Simulation summary

r2SCAN run on Pb3Ca (space group Pm-3m) finished: conventional cell volume = 119.3 Å³, number of atoms in the cell = 4
PET-OMat-S (machine-learned potential) run on YNi2Si2 (space group I4/mmm) finished: conventional cell volume (10 atoms) = 149.4 Å³